NiBeP (space group F-43m)
functional: r2SCAN meta-GGA
average volume per atom: 11.2 Å³/atom

Pt9Ti2Zr (space group P4/mmm, #123)
functional: r2SCAN meta-GGA
nearest-neighbour Pt–Pt distance: 2.77 Å
distance between the nearest titanium and platinum atoms: 2.77 Å
distance between the nearest zirconium and platinum atoms: 2.80 Å

Eu3P2S8 (space group R-3c, #167)
functional: r2SCAN+rVV10
magnetization: 0.77 T

Li2Sn(OH)6 (space group P21/c), at 300 K
functional: r2SCAN meta-GGA
intragrain lattice thermal conductivity along a for a grain size of 100 nm: 4.2 W/m·K
single-grain lattice thermal conductivity κl (b axis, 100 nm grain): 3.1 W/m·K
κL along c in a single 100 nm grain: 3.1 W/m·K

Pb3SnSSe3 (space group Pmm2, #25)
functional: PET-OMat-S (machine-learned potential)
Debye temperature from elastic constants: 170.2 K

Cr4VTi (space group F-43m, #216)
functional: HSE06 hybrid DFT
min. optical phonon freq. at Γ (imag. as negative): 238.2 cm⁻¹

AlGaB2P4 (space group Cm, #8), (010) facet, 5.2 Å thick layer
functional: r2SCAN meta-GGA
surface electron affinity (EA): 5.54 eV

MnCe2N3 (space group Immm, #71)
functional: r2SCAN meta-GGA
second-order elastic constant C44: 125 GPa
second-order elastic constant C55: 89.6 GPa
second-order elastic constant C66: 86.0 GPa